Simulation summary

formula & space group & method & result \\
\hline
monoclinic PtAu2Ga2Sn2 & C2/m & DFT-r2SCAN & dNN(Pt–Ga) 2.56 angstrom; dNN(Au–Ga) 2.67 angstrom; dNN(Pt–Sn) 2.68 angstrom \\
orthorhombic La3PS2 & Immm & r2SCAN+rVV10 & dNN(La–P) 2.94 angstrom; dNN(La–S) 2.96 angstrom \\
Sc2PdGe & Fm-3m & DFT-r2SCAN & dNN(Sc–Ge) 2.87 angstrom; dNN(Sc–Pd) 2.87 angstrom \\
monoclinic Li4BiNiO6 & C2 & r2SCAN+U & dNN(Ni–O) 1.88 angstrom; dNN(Li–O) 2.03 angstrom; dNN(Bi–O) 2.07 angstrom \\
TiTaAl & P63/mmc & DFT-r2SCAN & dNN(Ti–Al) 2.65 angstrom; shortest Ta–Ta distance 2.73 angstrom \\
Pd8SiSb2 & C2/m & DFT-r2SCAN & dNN(Pd–Si) 2.39 angstrom; dNN(Pd–Sb) 2.62 angstrom \\
monoclinic Sc3FeSn3 & C2/m & DFT-r2SCAN & dNN(Fe–Sn) 2.54 angstrom; dNN(Sc–Fe) 2.90 angstrom; dNN(Sc–Sn) 2.91 angstrom \\
LiHI & C2/m & r2SCAN+rVV10 & shortest H–H distance 0.74 angstrom; dNN(Li–I) 2.75 angstrom \\